Simulation summary

[PBEsol] TiTaNbAl5 (P4/mmm): lowest optical phonon at the zone centre (negative if imaginary) = 136.1 cm⁻¹, resistivity from phonons at 300 K (in the basal plane) = 14.67 μΩ cm, resistivity from phonons at 300 K (along c) = 36.82 μΩ cm, electron-phonon coupling constant λ = 0.198, electrons' mean free path at 300 K = 13.76 nm
[r2SCAN] K3TeO3F3 (R3): lowest optical phonon at the zone centre (negative if imaginary) = 64.85 cm⁻¹, mean electronic relative permittivity = 2.328, long-wavelength refractive index (mean over directions) = 1.526, birefringence (extraordinary less ordinary index) = -0.015
[PBEsol] Fr₂Tl₂I₃Br (Pm), -1% uniaxial deformation along [001]: lowest optical phonon at the zone centre (negative if imaginary) = 11.48 cm⁻¹
[SOGGA11] LaScS2 (P4/mmm): lowest optical phonon at the zone centre (negative if imaginary) = 165.5 cm⁻¹
[HSE06] Ca₄N₂ClI (P6̄m2), -3% uniaxial deformation along [112̄0]: lowest optical phonon at the zone centre (negative if imaginary) = 60.01 cm⁻¹
[r2SCAN] Ag₂MgGeSe₂Te₂ (C2), lattice parameters set to Ag₂CdGeSe₂Te₂ values: lowest optical phonon at the zone centre (negative if imaginary) = 35.51 cm⁻¹
[r²SCAN+D3(BJ)] C₄H₁₀F₄GeS₂ (P2₁/c), P = 6 GPa: lowest optical phonon at the zone centre (negative if imaginary) = 22.75 cm⁻¹
[LDA] Cd2Si2PSbAs2 (C2): lowest optical phonon at the zone centre (negative if imaginary) = 47.29 cm⁻¹